Calculated properties

Within r²SCAN+rVV10, NaS₄Sn₂ in Fd3̄m is found to have a mass density of 3.83 g/cc, a formation energy ΔE_cp relative to the most competing phases of 108 meV per atom, a crystal binding energy relative to isolated atoms of 3.55 eV per atom and an electronic DOS g(E_F) of 0.50 per eV per atom.
Within DFT-PBEsol, Pb3CdS2Se2 in R3m (-3% uniaxial strain along [11-20]) is found to have a softest optical mode frequency at q = 0 (negative if unstable) of 39.81 cm^-1.
Cu₂InSSe₂ in Cc was studied in DFT-r2SCAN, where its D(E_F) equals 0.48 per eV per atom.
ordered Ta₂Ga₀.₅Al₀.₅C in P6̄m2 was studied in PET-OMat-S (machine-learned potential) (remark: without LO-TO splitting), where its top zone-centre optical mode equals 661 cm^-1.